DFT results

We ran DFT-PBE on YMg₃Pt₃Sn₂ (space group Amm2) and found that its cell volume V is 368.6 Å³ and its number of atoms in the cell is 18.